First-principles data

| Crystal | Symmetry | Method | Remark | Result |
|---|---|---|---|---|
| Sc3AlTe6 | R-3 | SevenNet-l3i5 (machine-learned potential) | - | volume of the conventional unit cell (hexagonal axes, Z = 3) 876.3 Å³ |
| Zn3SnSeTe3 | P4/mmm | OFR2 | - | unit cell volume (8 atoms) 192.4 Å³ |
| CoGeO2 | Cm | r²SCAN+rVV10 | not the ground state | volume of the unit cell 173.1 Å³; number of formula units Z 4; volume per atom 10.82 Å³ |
| CsRbLi4Cl6 | C2/m | OFR2 | - | unit cell volume (Z = 2) 548.4 Å³; volume per atom 22.85 Å³ |